Simulation summary

AlLaPb (I41md), in the unit cell of LaAlGe by LDA => theoretical band gap 0.00 eV
S3TeVZr (P3m1) by HSE06+D3(BJ) => theoretical band gap 0.00 eV